DFT (PBEsol) predicts that PbCdTe<sub>2</sub> (space group R-3m, No. 166) has a cell volume V (hexagonal axes, 12 atoms) of 360.4 Å³. DFT (r2SCAN) gives Sc<sub>3</sub>CoRh<sub>2</sub> (space group P4/mmm, No. 123) a cell volume V of 97.26 Å³ and a number of formula units Z of 1. vdW-DF2 predicts that LaSbS<sub>2</sub>Br<sub>2</sub> (space group P2<sub>1</sub>/c, No. 14) has a cell volume V (48 atoms) of 1521 Å³ and a volume per atom of 31.68 Å³. r2SCAN+D3(BJ) predicts that Ca<sub>4</sub>CdAs (space group P4/mmm, No. 123) has a cell volume V (6 atoms) of 190.0 Å³ and a volume per atom of 31.67 Å³. DFT (r2SCAN) gives TaCoRh (space group C2/m, No. 12) a cell volume V of 165.0 Å³, a number of formula units Z of 4 and a volume per atom of 13.75 Å³. PET-OMat-S (machine-learned potential) predicts that FeCoNiZnN (space group Pmmm, No. 47) has a cell volume V of 53.45 Å³, a number of formula units Z of 1 and a volume per atom of 10.69 Å³. DFT (PBEsol) gives Ni<sub>2</sub>SnCuIn<sub>2</sub> (space group P-6m2, No. 187) a cell volume V of 101.2 Å³, a number of formula units Z of 1 and a volume per atom of 16.86 Å³. DFT (PBEsol) predicts that MgZrAuIn (space group F-43m, No. 216) has a cell volume V (16 atoms) of 316.4 Å³.